First-principles data

Calculations on BaIn2Sb4 [Pnma] with r2SCAN+rVV10 yield an In–Sb nearest-neighbor distance of 2.79 Å and a Ba–Sb nearest-neighbor distance of 3.55 Å. With r2SCAN+U+rVV10, we obtain for PbMnCl5 [C2/c, #15] a Mn–Cl nearest-neighbor distance of 2.26 Å and a Pb–Cl nearest-neighbor distance of 2.80 Å. With r2SCAN meta-GGA, we obtain for CaNi2In5 [Immm, #71] a Ni–In nearest-neighbor distance of 2.49 Å and a Ca–In nearest-neighbor distance of 3.52 Å. Calculations on Zr6MnGe2 [P-62m] with r2SCAN meta-GGA yield a Zr–Mn nearest-neighbor distance of 2.65 Å and a Zr–Ge nearest-neighbor distance of 2.86 Å. With r2SCAN+rVV10, we obtain for SnBi [P4/nmm] a Sn–Bi nearest-neighbor distance of 3.10 Å. With r2SCAN meta-GGA, we obtain for MgIn2Ga4 [Cmmm] a shortest Ga–Ga distance of 2.86 Å, a Mg–Ga nearest-neighbor distance of 2.88 Å and an In–Ga nearest-neighbor distance of 3.06 Å. Calculations on Zr3NiPt2Ga2Al [Amm2] with r2SCAN meta-GGA yield a Ni–Al nearest-neighbor distance of 2.47 Å, a Ni–Ga nearest-neighbor distance of 2.49 Å, a Pt–Al nearest-neighbor distance of 2.68 Å, a Zr–Ni nearest-neighbor distance of 2.76 Å and a Zr–Pt nearest-neighbor distance of 2.79 Å. With r2SCAN meta-GGA, we obtain for CaPd2Zn2 [I4/mmm] a shortest Zn–Zn distance of 2.45 Å, a Pd–Zn nearest-neighbor distance of 2.50 Å and a Ca–Zn nearest-neighbor distance of 3.23 Å. Calculations on Ca2Sn3 [Cmce, #64] with r2SCAN meta-GGA yield a shortest Sn–Sn distance of 2.93 Å and a Ca–Sn nearest-neighbor distance of 3.25 Å. With r2SCAN meta-GGA, we obtain for Mg4GaSn2 [P1] a Mg–Ga nearest-neighbor distance of 2.76 Å, a Ga–Sn nearest-neighbor distance of 2.88 Å and a Mg–Sn nearest-neighbor distance of 2.92 Å. Calculations on Ti6RuGa3 [P2_1/m, #11] with r2SCAN meta-GGA yield a Ti–Ru nearest-neighbor distance of 2.60 Å, a Ti–Ga nearest-neighbor distance of 2.66 Å and a shortest Ti–Ti distance of 2.74 Å. With r2SCAN meta-GGA, we obtain for Hf2Fe [I4/mcm, #140] a Hf–Fe nearest-neighbor distance of 2.68 Å. With r2SCAN+U, we obtain for Ba2AlCr2F11 [P3_2, #145] an Al–F nearest-neighbor distance of 1.78 Å, a Cr–F nearest-neighbor distance of 1.95 Å and a Ba–F nearest-neighbor distance of 2.67 Å. With r2SCAN meta-GGA, we obtain for LaYIn3 [Cmcm] a shortest In–In distance of 2.83 Å, an Y–In nearest-neighbor distance of 3.19 Å and a La–In nearest-neighbor distance of 3.43 Å. With r2SCAN+U, we obtain for Mg3FeO6 [R-3, #148] a Fe–O nearest-neighbor distance of 1.84 Å and a Mg–O nearest-neighbor distance of 2.04 Å. With r2SCAN meta-GGA, we obtain for ScHf2Zn3 [P4/mmm, #123] a Hf–Zn nearest-neighbor distance of 2.85 Å and a Sc–Zn nearest-neighbor distance of 2.86 Å.